{"formula": "NaSrInF6", "sg": "P312", "case": "on the lattice of NaSrGaF6", "xc": "optB88-vdW", "lowest optical phonon frequency at Γ (imaginary shown as negative) [cm⁻¹]": -46.40}
{"formula": "Mg3Ir2RuIn3", "sg": "P-62m", "xc": "PBEsol", "formation energy from the elements [eV per atom]": -0.08}
{"formula": "Y4NiRh", "sg": "C2/c", "xc": "r2SCAN", "unscreened Drude plasma frequency ħω_p [eV]": 2.43, "minimum Drude plasma frequency over polarization directions [eV]": 1.70, "energy of the lowest plasmon mode [eV]": 11.91, "quasi-static Q_LSPR (−ε1/ε2) at 633 nm": 0.03, "solar absorptance αs (opaque) [%]": 44, "light transmittance τv of a 10 nm layer [%]": 32}
{"formula": "TaMnNi14", "sg": "P4/mmm", "xc": "r2SCAN", "unsigned on-site spin magnetic moment (Ta, w/ SOC) [Bohr magnetons]": 0.17, "unsigned on-site spin magnetic moment (Mn, w/ SOC) [Bohr magnetons]": 3.64, "net spin moment μS from a spin-orbit calculation [μB per formula unit]": 10.92}
{"formula": "Y2Ir3Ga", "sg": "P6_3/mmc", "xc": "r2SCAN", "compression modulus [GPa]": 176}
{"formula": "BaMgAlSn2", "sg": "I-4m2", "case": "+0.75% shear strain between [001] and [100]", "xc": "HISS", "density of states N(E) averaged over approximately EF ± 0.2 eV [states/eV per atom]": 0.387, "energy difference ΔE with respect to the unstrained lattice [meV atom⁻¹]": 0.109, "shear stress [GPa]": 0.155}
{"formula": "LaRu2GeAs", "sg": "I4mm", "xc": "r2SCAN", "average volume per atom [Å³/atom]": 18.7}
{"formula": "Ti4N5", "sg": "I4/m", "xc": "r2SCAN", "relative spread of the superconducting gap Δk across the Fermi surface in r2SCAN [%]": 116, "ξ_clean (r²SCAN) [nm]": 22, "defect-free London length λL with the r2SCAN functional [nm]": 79, "λep⟨(ħω)²⟩ with the r²SCAN functional [meV²]": 1194, "ω_log (r2SCAN) [meV]": 20.8}
{"formula": "PbCo3(P2O7)2", "sg": "P2_1/c", "xc": "r²SCAN+U", "remark": "without LO-TO splitting", "highest Γ-point phonon frequency [cm⁻¹]": 1203}
{"formula": "hexagonal lanthanum oxide", "sg": "P-3m1", "case": "oxygen-site nitrogen next to a lanthanum vacancy (NO–VLa)", "xc": "PBE0", "remark": "the host may rearrange around N_O–v_La(0)", "(0/1+) level relative to the valence band maximum [eV]": 2.87, "(3−/0) level relative to the valence band maximum [eV]": 3.10}
{"formula": "AgNb2Te4", "sg": "Pm", "xc": "r²SCAN+rVV10", "mean imaginary part of the interband dielectric function from 800 to 2500 nm": 13}
{"formula": "RbNdW2O8 (001) surface", "sg": "C2/c", "case": "O termination above O and O", "xc": "r2SCAN", "outward displacement of the outermost O atoms relative to the slab centre [Å]": 0.04}
{"formula": "CdGa4As4S", "sg": "R3m", "case": "at 600 K", "xc": "r2SCAN", "median group velocity of heat-carrying phonons along the direction of highest thermal conductivity [km/s]": 1.8, "median heat-carrier lifetime in the most thermally conductive direction [ps]": 12}
{"formula": "ZnVO(AsO4)", "sg": "Pnma", "xc": "r2SCAN", "calculated energy band gap [eV]": 1.03}
{"formula": "amorphous Sb27As17Si12Se44", "xc": "r²SCAN+rVV10", "remark": "a learned potential made the glass; this method failed its lab check; its conductivities tend to be low", "harmonic Allen-Feldman heat conductivity at room temperature [W m-1 K-1]": 0.140, "thermal diffusivity a (T = 300 K) [mm²/s]": 0.108}
{"formula": "KIF", "sg": "I4/mmm", "xc": "r²SCAN+rVV10", "in-plane (ab) hole effective mass [m₀]": 0.64}